Calculated properties

formula  space group  functional  result
orthorhombic Cu₄NiAg  Amm2  EAM (force field)  volume of the unit cell 153.9 Å³; number of formula units Z 2
tetragonal Mg₂MnNi₂  I4/mmm  DFT-PBEsol  volume of the unit cell (Z = 2) 144.5 Å³
BaSrLaTaO6  Cm  MACE-MPA-0+D3(BJ) (machine-learned potential)  volume of the unit cell 315.6 Å³; number of atoms in the cell 20
hexagonal HoCo₃Ga₂  P6/mmm  DFT-r2SCAN  volume of the unit cell 263.2 Å³; number of formula units Z 3